First-principles data

formula & space group & functional & reflectance (λ = 450 nm) [%] & reflectance (λ = 550 nm) [%] & reflectance (λ = 633 nm) [%] & reflectance (λ = 650 nm) [%] \\
\hline
Fe6Zn2B & Fm-3m & DFT (r2SCAN) & 47 & 59 & 61 & 62 \\
Sc4RhPt5 & C2/m & DFT (r2SCAN) & 45 & 52 & 54 & 54 \\
La3Pd4As4 & Immm & DFT (r2SCAN) & 40 & 44 & 46 & 46 \\
L12 Pt3In & Pm-3m & DFT (r2SCAN) & 60 & 70 & 64 & 63 \\
In8 Mg3 Zn3 & Immm & DFT (r2SCAN) & 85 & 83 & 80 & 81 \\
CaMg4Zn2 & R-3m & DFT (r2SCAN) & 69 & 73 & 75 & 76 \\
Ag4 Au8 Ba1 & I4/mmm & DFT (r2SCAN) & 51 & 67 & 73 & 73 \\
Ba4Pd2Au & I-42d & DFT (r2SCAN) & 41 & 32 & 48 & 50 \\
As1 Rh2 Sb1 & P2$_1$/m & DFT (r2SCAN) & 46 & 50 & 51 & 51 \\
Hf1 P1 Ti2 & Cmcm & DFT (r2SCAN) & 48 & 48 & 52 & 52 \\
Sb1 Sc1 Se1 Y1 & R3m & r2SCAN+rVV10 & 35 & 39 & 39 & 39 \\
Hf2 Rh3 Zr1 & P4/mmm & DFT (r2SCAN) & 36 & 48 & 52 & 53 \\
Zr5Co4Ru & P4/mmm & DFT (r2SCAN) & 50 & 47 & 46 & 47 \\
La2PdPt4Ga3 & P-4m2 & DFT (r2SCAN) & 47 & 48 & 56 & 56 \\
Ge7 In1 Ti4 & I$\bar{4}$m2 & DFT (r2SCAN) & 55 & 56 & 55 & 55 \\
Sc1 Zr3 & Pmm2 & DFT (r2SCAN) & 59 & 61 & 59 & 58 \\